## cesium rubidium potassium antimonide Cs₄RbKSb₂ (space group P6̄m2)
r2SCAN with spin–orbit coupling results
valence spin splitting: 5 meV
valence spin splitting coefficient α: 0.12 eV Å
conduction spin splitting: 0.00 meV

## Ba3Lu2O6 (space group I4/mmm)
r2SCAN with spin–orbit coupling results
valence spin splitting: 0.00 meV
valence spin splitting coefficient α: 0.00 eV Å
conduction spin splitting: 0.00 meV
conduction spin splitting coefficient α: 0.00 eV Å

## SrCa₃(CO₃)₄ (space group R32)
r2SCAN with spin–orbit coupling results
valence spin splitting: 0.00 meV
conduction spin splitting: 0.00 meV

## PdC₆N₄H₈Cl₂ (space group P1̄)
r2SCAN with spin–orbit coupling results
valence spin splitting: 0.00 meV
valence spin splitting coefficient α: 0.00 eV Å
conduction spin splitting: 0.00 meV
conduction spin splitting coefficient α: 0.00 eV Å